DFT results

AuCrTe2 (gold chromium telluride) (No. 166), (10-10) surface plane, 5.7 Å thin film | HSE06 (remark: doubtful: it includes the strain energy of another functional's geometry) | surface energy per unit area: 0.51 J m-2